According to r2SCAN, NaBaBO3 [C2/m] has a volume of the conventional unit cell of 323.5 Å³, a number of formula units Z of 4 and a volume per atom of 13.48 Å³.
According to r2SCAN+rVV10, B3AlSb3As [Pmm2] has a unit cell volume (Z = 1) of 154.8 Å³.
At the PBE level, MnHfTaO6 [Pc] shows a cell volume V (Z = 2) of 213.8 Å³.
According to r2SCAN, Pb6Se5Te [P-3m1] has a volume of the unit cell (12 atoms) of 364.2 Å³ and a volume per atom of 30.35 Å³.